crystal & symmetry & theory & formation energy [eV/atom] \\
\hline
HfZr3Sb2As2 & P3m1 & r²SCAN & -1.08 \\